Computed values

PBEsol run on AgKSiO3 [C2/c, No. 15] finished: cell volume (24 atoms) = 337.7 Å³